Simulation summary

At the DFT (r2SCAN) level, CoNi5 in #38 shows a number of electrons in occupied 3d states per Co atom of 7.7, an occupied Co 3d band center relative to the Fermi level of -3.16 eV, a number of electrons in occupied 3d states per Ni atom of 8.8 and an occupied Ni 3d band center relative to the Fermi level of -2.40 eV.

At the DFT (r2SCAN) level, Y2Rh2Al in #15 shows a number of electrons in occupied 4d states per Y atom of 1.9, an occupied Y 4d band center relative to the Fermi level of -2.38 eV, a number of electrons in occupied 4d states per Rh atom of 8.5, an occupied Rh 4d band center relative to the Fermi level of -2.56 eV, a number of electrons in occupied 3p states per Al atom of 2.2 and an occupied Al 3p band center relative to the Fermi level of -2.80 eV.

According to DFT (r2SCAN), Ti5FeCo4 in #123 has a number of electrons in occupied 3d states per Ti atom of 2.9, an occupied Ti 3d band center relative to the Fermi level of -2.33 eV, a number of electrons in occupied 3d states per Fe atom of 6.9, an occupied Fe 3d band center relative to the Fermi level of -2.00 eV, a number of electrons in occupied 3d states per Co atom of 7.8 and an occupied Co 3d band center relative to the Fermi level of -2.64 eV.

According to DFT (r2SCAN), Eu2V2O7 in #12 has a number of electrons in occupied 5d states per Eu atom of 0.9, an occupied Eu 5d band center relative to the Fermi level of -5.55 eV, a number of electrons in occupied 4f states per Eu atom of 6.7, an occupied Eu 4f band center relative to the Fermi level of -0.31 eV, a number of electrons in occupied 3d states per V atom of 3.0 and an occupied V 3d band center relative to the Fermi level of -5.98 eV.

At the r²SCAN+rVV10 level, KCrSnSe4 in #6 shows a number of electrons in occupied 3p states per K atom of 6.0, a band center ε_3p − E_VBM of occupied K states of -13.73 eV, a number of electrons in occupied 3d states per Cr atom of 4.7, a band center ε_3d − E_VBM of occupied Cr states of -1.82 eV, a number of electrons in occupied 5s states per Sn atom of 1.3 and a band center ε_5s − E_VBM of occupied Sn states of -7.51 eV.

At the DFT (r2SCAN) level, Ca3CrN3 in #176 shows a number of electrons in occupied 3d states per Cr atom of 4.6, an occupied Cr 3d band center relative to the Fermi level of -4.15 eV, a number of electrons in occupied 2p states per N atom of 4.4 and an occupied N 2p band center relative to the Fermi level of -4.29 eV.

At the DFT (r2SCAN) level, Ca2Ni3CuSb4 in #115 shows a number of electrons in occupied 5p states per Sb atom of 4.0 and an occupied Sb 5p band center relative to the Fermi level of -3.63 eV.

According to DFT (r2SCAN), Ba4Cu in #87 has a number of electrons in occupied 5p states per Ba atom of 6.0, an occupied Ba 5p band center relative to the Fermi level of -14.56 eV, a number of electrons in occupied 3d states per Cu atom of 9.9 and an occupied Cu 3d band center relative to the Fermi level of -2.58 eV.

At the DFT (r2SCAN) level, Ca2IrCuAl4 in #38 shows a number of electrons in occupied 5d states per Ir atom of 8.4, an occupied Ir 5d band center relative to the Fermi level of -2.95 eV, a number of electrons in occupied 3d states per Cu atom of 9.7, an occupied Cu 3d band center relative to the Fermi level of -3.76 eV, a number of electrons in occupied 3p states per Al atom of 2.5 and an occupied Al 3p band center relative to the Fermi level of -2.87 eV.

At the DFT (r2SCAN) level, YNi2As2 in P4/nmm shows a number of electrons in occupied 4d states per Y atom of 2.2, a number of electrons in occupied 3d states per Ni atom of 8.9, an occupied Ni 3d band center relative to the Fermi level of -2.31 eV, a number of electrons in occupied 4s states per As atom of 1.6, an occupied As 4s band center relative to the Fermi level of -12.12 eV and a number of electrons in occupied 4p states per As atom of 3.8.

According to DFT (r2SCAN), Ba3Al2Ge2 in #12 has a number of electrons in occupied 5p states per Ba atom of 6.0, an occupied Ba 5p band center relative to the Fermi level of -13.93 eV, a number of electrons in occupied 3p states per Al atom of 2.6, an occupied Al 3p band center relative to the Fermi level of -2.11 eV, a number of electrons in occupied 4s states per Ge atom of 1.6 and an occupied Ge 4s band center relative to the Fermi level of -7.98 eV.

At the DFT (r2SCAN) level, TbCoGa5 in #123 shows a number of electrons in occupied 5d states per Tb atom of 2.6, an occupied Tb 5d band center relative to the Fermi level of -3.01 eV, a number of electrons in occupied 3d states per Co atom of 8.0, an occupied Co 3d band center relative to the Fermi level of -1.82 eV, a number of electrons in occupied 4s states per Ga atom of 1.1 and an occupied Ga 4s band center relative to the Fermi level of -6.59 eV.

At the DFT (r2SCAN) level, HfPtGa2 in #63 shows a number of electrons in occupied 5d states per Hf atom of 3.0, an occupied Hf 5d band center relative to the Fermi level of -3.13 eV, a number of electrons in occupied 5d states per Pt atom of 8.9, an occupied Pt 5d band center relative to the Fermi level of -4.67 eV, a number of electrons in occupied 4s states per Ga atom of 1.0 and an occupied Ga 4s band center relative to the Fermi level of -8.04 eV.

At the r²SCAN+U level, NiTiTeO6 in #163 shows a number of electrons in occupied 3d states per Ni atom of 8.2, a band center ε_3d − E_VBM of occupied Ni states of -2.52 eV, a number of electrons in occupied 3d states per Ti atom of 1.8, a band center ε_3d − E_VBM of occupied Ti states of -3.21 eV, a number of electrons in occupied 5s states per Te atom of 0.7 and a band center ε_5s − E_VBM of occupied Te states of -9.40 eV.

At the r²SCAN+rVV10 level, Ag5AuTe4 in #12 shows a number of electrons in occupied 5p states per Te atom of 4.5 and an occupied Te 5p band center relative to the Fermi level of -2.84 eV.

According to DFT (r2SCAN), NbVAl6 in #123 has a number of electrons in occupied 4d states per Nb atom of 4.8, an occupied Nb 4d band center relative to the Fermi level of -2.26 eV, a number of electrons in occupied 3d states per V atom of 4.2, an occupied V 3d band center relative to the Fermi level of -1.45 eV, a number of electrons in occupied 3p states per Al atom of 2.1 and an occupied Al 3p band center relative to the Fermi level of -3.95 eV.

According to r²SCAN+rVV10, C15H15N3O2S in #2 has a number of electrons in occupied 2p states per N atom of 3.5, a band center ε_2p − E_VBM of occupied N states of -6.18 eV, a number of electrons in occupied 3p states per S atom of 4.4 and a band center ε_3p − E_VBM of occupied S states of -1.64 eV.

According to r²SCAN+rVV10, C20H32O2Si4 in #2 has a number of electrons in occupied 2p states per O atom of 5.1 and a band center ε_2p − E_VBM of occupied O states of -3.47 eV.

At the r²SCAN+U+rVV10 level, CsCdTiCl6 in C2 shows a number of electrons in occupied 3p states per Cl atom of 5.6 and a band center ε_3p − E_VBM of occupied Cl states of -2.86 eV.

At the DFT (r2SCAN) level, Sm2Ru5Ga9 in #139 shows a number of electrons in occupied 4p states per Ga atom of 2.0 and an occupied Ga 4p band center relative to the Fermi level of -3.82 eV.

At the DFT (r2SCAN) level, Rh2Pt in Immm shows a number of electrons in occupied 4d states per Rh atom of 8.2, an occupied Rh 4d band center relative to the Fermi level of -2.99 eV, a number of electrons in occupied 5d states per Pt atom of 8.8 and an occupied Pt 5d band center relative to the Fermi level of -3.97 eV.

At the DFT (r2SCAN) level, LaNi2Si2 in #139 shows a number of electrons in occupied 5d states per La atom of 2.4, an occupied La 5d band center relative to the Fermi level of -2.81 eV, a number of electrons in occupied 4f states per La atom of 0.2, an occupied La 4f band center relative to the Fermi level of -2.16 eV, a number of electrons in occupied 3d states per Ni atom of 8.9 and an occupied Ni 3d band center relative to the Fermi level of -2.14 eV.

According to DFT (r2SCAN), CrMo2S4 in #15 has a number of electrons in occupied 3d states per Cr atom of 4.8, an occupied Cr 3d band center relative to the Fermi level of -2.71 eV, a number of electrons in occupied 4d states per Mo atom of 5.2, an occupied Mo 4d band center relative to the Fermi level of -3.53 eV, a number of electrons in occupied 3p states per S atom of 4.5 and an occupied S 3p band center relative to the Fermi level of -4.84 eV.

According to DFT (r2SCAN), Hg3O(AsO4) in #14 has a number of electrons in occupied 5d states per Hg atom of 9.8, a band center ε_5d − E_VBM of occupied Hg states of -5.11 eV, a number of electrons in occupied 4s states per As atom of 0.5, a band center ε_4s − E_VBM of occupied As states of -8.81 eV, a number of electrons in occupied 4p states per As atom of 1.2 and a band center ε_4p − E_VBM of occupied As states of -4.90 eV.

At the DFT (r2SCAN) level, ScPd6Sn in P4/mmm shows a number of electrons in occupied 5p states per Sn atom of 2.4 and an occupied Sn 5p band center relative to the Fermi level of -4.34 eV.

At the DFT (r2SCAN) level, Sc6FeGa2 in #189 shows a number of electrons in occupied 3d states per Sc atom of 1.8, an occupied Sc 3d band center relative to the Fermi level of -1.27 eV, a number of electrons in occupied 3d states per Fe atom of 6.8, an occupied Fe 3d band center relative to the Fermi level of -2.22 eV, a number of electrons in occupied 4s states per Ga atom of 1.3 and an occupied Ga 4s band center relative to the Fermi level of -6.21 eV.

According to DFT (r2SCAN), CuAgZn in #129 has a number of electrons in occupied 3d states per Cu atom of 9.8, an occupied Cu 3d band center relative to the Fermi level of -3.25 eV, a number of electrons in occupied 4d states per Ag atom of 9.9, an occupied Ag 4d band center relative to the Fermi level of -5.07 eV, a number of electrons in occupied 3d states per Zn atom of 10 and an occupied Zn 3d band center relative to the Fermi level of -7.74 eV.

According to DFT (r2SCAN), Ba2Au3Ga in #25 has a number of electrons in occupied 4p states per Ga atom of 2.6 and an occupied Ga 4p band center relative to the Fermi level of -2.27 eV.

According to DFT (r2SCAN), CaY4Pd15 in #123 has a number of electrons in occupied 4d states per Y atom of 2.0, an occupied Y 4d band center relative to the Fermi level of -2.78 eV, a number of electrons in occupied 4d states per Pd atom of 9.4 and an occupied Pd 4d band center relative to the Fermi level of -2.47 eV.

At the DFT (r2SCAN) level, ScPdSn2 in #123 shows a number of electrons in occupied 3d states per Sc atom of 2.0, an occupied Sc 3d band center relative to the Fermi level of -2.09 eV, a number of electrons in occupied 4d states per Pd atom of 9.4, an occupied Pd 4d band center relative to the Fermi level of -3.04 eV, a number of electrons in occupied 5s states per Sn atom of 1.4 and an occupied Sn 5s band center relative to the Fermi level of -7.64 eV.

According to r²SCAN+rVV10, Cs5Nb2S4Br9 in #71 has a number of electrons in occupied 5p states per Cs atom of 6.0, a band center ε_5p − E_VBM of occupied Cs states of -7.77 eV, a number of electrons in occupied 4d states per Nb atom of 3.9, a number of electrons in occupied 3p states per S atom of 4.2, a number of electrons in occupied 4p states per Br atom of 5.6 and a band center ε_4p − E_VBM of occupied Br states of -2.24 eV.

At the DFT (r2SCAN) level, Ca6FeN5 in #193 shows a number of electrons in occupied 3d states per Fe atom of 6.3, a band center ε_3d − E_VBM of occupied Fe states of -3.54 eV, a number of electrons in occupied 2p states per N atom of 4.7 and a band center ε_2p − E_VBM of occupied N states of -2.45 eV.